DFT results

r²SCAN predicts that AgAu4Ge (Amm2) has a principal EFG component V_zz at the Ag site of 2.78 ×10²¹ V/m², a silver electric field gradient (EFG) asymmetry parameter of 0.45, a principal EFG component V_zz at the Ge site of -1.55 ×10²¹ V/m², a germanium electric field gradient (EFG) asymmetry parameter of 0.74, a magnitude of C_Q(Ge) of 7.35 MHz and a highest Ge NQR frequency of 1.17 MHz.